Simulation summary

With r²SCAN, we obtain for Ga₂Ni₅Zn (space group I4/mmm) an average Ni Bader charge of -0.21 e, an average Zn Bader charge of 0.28 e and an average Ga Bader charge of 0.38 e. Calculations on As₂Cu₂La (space group P4/nmm) with r²SCAN yield an average La Bader charge of 1.63 e, an average Cu Bader charge of 0.04 e and an average As Bader charge of -0.86 e. Calculations on AcBr₈Na₅ (space group I4̄) with r2SCAN+rVV10 yield an average Na Bader charge of 0.88 e, an average Ac Bader charge of 2.16 e and an average Br Bader charge of -0.82 e. Calculations on Ir₃Sn₅Sr₂ (space group Ibam) with r²SCAN yield an average Sr Bader charge of 1.39 e, an average Ir Bader charge of -1.31 e and an average Sn Bader charge of 0.23 e. With r²SCAN, we obtain for Ga₈LaPd₄ (space group I4/mmm) an average La Bader charge of 1.47 e, an average Pd Bader charge of -0.68 e and an average Ga Bader charge of 0.16 e. With r²SCAN, we obtain for LaIrCd (space group Cmcm) an average La Bader charge of 1.47 e, an average Ir Bader charge of -1.24 e and an average Cd Bader charge of -0.23 e. With r2SCAN+rVV10, we obtain for Au2GeTe2 (space group P21/c) an average Au Bader charge of -0.28 e, an average Ge Bader charge of 0.53 e and an average Te Bader charge of 0.01 e. Calculations on CoMnSb (space group P4/nmm) with r²SCAN yield an average Mn Bader charge of 0.66 e, an average Co Bader charge of -0.32 e and an average Sb Bader charge of -0.34 e. Calculations on LaCrO4(OH) (space group P21/c) with r²SCAN yield an average La Bader charge of 2.30 e, an average Cr Bader charge of 2.20 e, an average O Bader charge of -1.02 e and an average H Bader charge of 0.58 e. Calculations on Au₂In₃Y₂ (space group C2/m) with r²SCAN yield an average Y Bader charge of 1.70 e, an average Au Bader charge of -1.52 e and an average In Bader charge of -0.12 e. With r²SCAN, we obtain for Rh₂Sb₂Y (space group P4/nmm) an average Y Bader charge of 1.77 e, an average Rh Bader charge of -0.92 e and an average Sb Bader charge of 0.03 e. Calculations on NaO₈Pd₆Y (space group Pm3̄) with r²SCAN yield an average Na Bader charge of 0.89 e, an average Y Bader charge of 2.22 e, an average Pd Bader charge of 0.84 e and an average O Bader charge of -1.02 e. Calculations on Nb₂O₈Sr₃ (space group R3̄m) with r²SCAN yield an average Sr Bader charge of 1.66 e, an average Nb Bader charge of 2.65 e and an average O Bader charge of -1.29 e. With r²SCAN, we obtain for CuHfPdZr (space group Amm2) an average Hf Bader charge of 1.51 e, an average Zr Bader charge of 1.47 e, an average Pd Bader charge of -1.73 e and an average Cu Bader charge of -1.25 e. With r2SCAN+U, we obtain for Am₂O₈Ti₃ (space group C2/m) an average Am Bader charge of 1.85 e, an average Ti Bader charge of 2.27 e and an average O Bader charge of -1.31 e. With r²SCAN, we obtain for Mg2Ir2Si3 (space group C2/m) an average Mg Bader charge of 1.62 e, an average Ir Bader charge of -2.43 e and an average Si Bader charge of 0.54 e. With r²SCAN, we obtain for chalcopyrite copper iron disulfide an average Cu Bader charge of 0.60 e, an average Fe Bader charge of 1.17 e and an average S Bader charge of -0.89 e. Calculations on NiO₄V (space group Cm) with r2SCAN+U yield an average Ni Bader charge of 1.52 e, an average V Bader charge of 2.37 e and an average O Bader charge of -0.97 e. With r²SCAN, we obtain for AgO₃Rh (space group Pmma) an average Ag Bader charge of 0.93 e, an average Rh Bader charge of 1.67 e and an average O Bader charge of -0.87 e. Calculations on Br₆KNaNb (space group P3̄1c) with r2SCAN+rVV10 yield an average K Bader charge of 0.85 e, an average Na Bader charge of 0.87 e, an average Nb Bader charge of 2.00 e and an average Br Bader charge of -0.62 e. With r²SCAN, we obtain for O₄SeSiY₂ (space group Pbcm) an average Y Bader charge of 2.22 e, an average Si Bader charge of 3.30 e, an average O Bader charge of -1.61 e and an average Se Bader charge of -1.30 e. Calculations on HRbTe (space group Amm2) with r2SCAN+rVV10 yield an average Rb Bader charge of 0.79 e, an average H Bader charge of -0.03 e and an average Te Bader charge of -0.76 e. Calculations on CsCl-type PdYb with r²SCAN yield an average Yb Bader charge of 1.36 e and an average Pd Bader charge of -1.36 e. Calculations on La6Mg23P (space group Fm-3m) with r²SCAN yield an average La Bader charge of 1.14 e, an average Mg Bader charge of -0.22 e and an average P Bader charge of -1.90 e. Calculations on TaVP (space group Pnma) with r²SCAN yield an average Ta Bader charge of 1.01 e, an average V Bader charge of 0.79 e and an average P Bader charge of -1.80 e. Calculations on CaAu9Bi2 (space group P63/mmc) with r²SCAN yield an average Ca Bader charge of 1.54 e, an average Au Bader charge of -0.28 e and an average Bi Bader charge of 0.49 e. Calculations on AsCoSb (space group Pmn2₁) with r²SCAN yield an average Co Bader charge of -0.01 e, an average Sb Bader charge of 0.24 e and an average As Bader charge of -0.23 e. Calculations on Sb₂VZr₅ (space group I4/mcm) with r²SCAN yield an average Zr Bader charge of 0.93 e, an average V Bader charge of -1.26 e and an average Sb Bader charge of -1.70 e. Calculations on Al₅Mn₆Ti (space group Immm) with r²SCAN yield an average Ti Bader charge of 1.06 e, an average Mn Bader charge of -0.53 e and an average Al Bader charge of 0.43 e. With r²SCAN, we obtain for Cu₂Si₂Sm (space group I4/mmm) an average Sm Bader charge of 1.55 e, an average Cu Bader charge of -0.30 e and an average Si Bader charge of -0.47 e. Calculations on ordered La₄Sb₁.₅P₁.₅ (space group C2) with r2SCAN+rVV10 yield an average La Bader charge of 1.32 e, an average Sb Bader charge of -1.68 e and an average P Bader charge of -1.84 e. Calculations on Al₂O₆PbSi (space group C2/c) with r²SCAN yield an average Pb Bader charge of 1.47 e, an average Al Bader charge of 2.57 e, an average Si Bader charge of 3.33 e and an average O Bader charge of -1.66 e.